formula & symmetry & system & method & remark & result \\
\hline
La2IrTe & R-3m & - & PBEsol+SOC & - & electronic DOS in a window of about ±0.2 eV centered on the Fermi energy 0.621 states/eV per atom \\
tetragonal InTa3 & P4/mmm & +0.8% uniaxial strain along [001] & HSE12s & - & electronic DOS in a window of about ±0.2 eV centered on the Fermi energy 0.430 states/eV per atom; average v_F 4.657 10⁵ m/s \\
tetragonal Mo3W4 & I4/mmm & +2% uniaxial strain along [110], other dimensions held & TASK & doubtful & electronic DOS in a window of about ±0.2 eV centered on the Fermi energy 0.419 states/eV per atom \\
tetragonal Co4Cu4Ru & I4/mmm & - & r²SCAN & - & electronic DOS in a window of about ±0.2 eV centered on the Fermi energy 0.731 states/eV per atom; spin polarisation near the Fermi level -56.22 %; maximum site-projected spin moment 1.999 μ_B \\
LaAu2Ag2 & I4/mmm & (100) surface, 4.0 Å film & EV93 & - & electronic DOS in a window of about ±0.2 eV centered on the Fermi energy 0.860 states/eV per atom \\
hexagonal InN2Ti4Zn & P-6m2 & - & PBEsol & - & electronic DOS in a window of about ±0.2 eV centered on the Fermi energy 0.469 states/eV per atom \\
tetragonal AlNi2Ti & P4/mmm & - & HSE06 & - & electronic DOS in a window of about ±0.2 eV centered on the Fermi energy 0.506 states/eV per atom; average v_F 4.292 10⁵ m/s \\
trigonal Cu3In2 & P-3m1 & (0001) facet, 5.4 Å film & PBEsol & doubtful & electronic DOS in a window of about ±0.2 eV centered on the Fermi energy 0.433 states/eV per atom \\
cubic Co3CrS4 & P-43m & +2% biaxial strain in the (001) plane, other dimensions held & PBEsol & doubtful: the average over energy may be far from the value at the Fermi level itself, and can even change the other way & electronic DOS in a window of about ±0.2 eV centered on the Fermi energy 0.899 states/eV per atom \\
PbHgSe2 & Amm2 & at 4 GPa & r2SCAN+rVV10 & - & electronic DOS in a window of about ±0.2 eV centered on the Fermi energy 0.239 states/eV per atom; average v_F 5.140 10⁵ m/s \\
hexagonal Br3RbTi & P63/mmc & -1.6% biaxial strain in the (11-20) plane & LDA & - & electronic DOS in a window of about ±0.2 eV centered on the Fermi energy 0.505 states/eV per atom; maximum site-projected spin moment 1.026 μ_B \\
monoclinic SSe5Sn5 & C2/m & (100) facet, 18.3 Å film & r²SCAN & - & electronic DOS in a window of about ±0.2 eV centered on the Fermi energy 0.370 states/eV per atom \\